First-principles data

compound & method & separation work [J/m^2] & minimum distance across the interface d_min [angstrom] & interfacial dipole energy [eV] \\
\hline
CdBr2(0001) [4H polytype] on a hexagonal CdS(10-10) substrate & r2SCAN+rVV10 & 0.25 & 3.27 & -0.58 \\